Calculated properties

According to DFT-r2SCAN, C5 Hf4 V1 (space group I4/mmm) has a density of states within about 0.4 eV of the Fermi energy of 0.285 states/eV per atom.

According to DFT-PBEsol, a Ga atom occupying an Au lattice site (Ga<sub>Au</sub>) in Au1 Pd2 (space group I4/mmm) (1 out of 9) has a density of states within about 0.4 eV of the Fermi energy of 1.097 states/eV per atom.